Simulation summary

Crystal	Symmetry	Method	Remark	Magnetic moment [μB/formula unit]
TaAuCoCd	I-4m2, #119	r2SCAN	another spin order may be lower	1.31
Na$_{2}$Ir$_{3}$B$_{5}$	C2, #5	PBE	-	0.00
BaCuF$_{4}$	Cmc2$_{1}$, #36	PBEsol	doubtful; other calculations of this phase find no net moment	1.00
Ca10(O2)(PO4)6	P1	r2SCAN	-	0.00
Cd4CrAlO7	P63/mmc	r2SCAN	another spin order may be lower	3.00
Pd$_{4}$Ag$_{3}$	Immm, #71	r2SCAN	-	0.00
La2CuNiO5	C2/m	r2SCAN+U	-	0.00
Mn$_{3}$Ge	Pm-3m, #221	AM05	other calculations of this phase find no net moment	5.02
In$_{7}$Ga$_{24}$SbP$_{32}$	P-43m, #215	r2SCANh	-	0.00
W4Mo5Se20S10	C2	HSE06+D3	-	0.00
CuCrSbO$_{6}$	P4$_{2}$nm, #102	r2SCAN+U	-	0.00
double perovskite Sr$_{2}$CuWO$_{6}$	-	PBEsol	other calculations of this phase find no net moment	0.79
CaAgBi$_{2}$	P4/nmm, #129	r2SCAN+rVV10	-	0.00
BaLuFe4O7	I-4, tetragonal	r2SCAN	another spin order may be lower	17.00
BaEr$_{2}$NiO$_{5}$	Immm, #71	PBEsol+SOC	other calculations of this phase find no net moment	6.81
VHf$_{2}$Se$_{2}$S$_{4}$	C2/m, #12	rVV10	another spin order may be lower	1.04
Fe$_{4}$PtPd$_{3}$	P4/mmm, #123	vdW-DF-cx	-	13.06
Rb$_{2}$CuF$_{4}$	Cmce, #64	r2SCAN	-	1.00
ErFeF$_{6}$	Fm-3m, #225	r2SCAN	4f moments left out; the magnetic order is undecided	5.00
orthorhombic CrVO$_{4}$	Cmcm, #63	r2SCAN+U	-	0.00
AlSnO$_{3}$	P-31m, #162	r2SCAN	-	0.00
Ni$_{4}$Cu$_{5}$	I4/mmm, #139	r2SCAN+rVV10	other calculations of this phase find no net moment	1.76
RbNaO$_{2}$	P6$_{3}$/mmc, #194	r2SCAN	-	0.00
Nb$_{2}$Co$_{3}$Cu	Ama2, #40	HSE12s	another spin order may be lower	7.17